Calculated properties

At the r2SCAN level, orthorhombic BFeNb [Pnma, #62] shows a B-site Vzz of 0.14 ×10²¹ V/m², an EFG asymmetry parameter η at the B site of 0.39, an abs(CQ) for B of 0.133 MHz and a highest B NQR frequency of 0.068 MHz.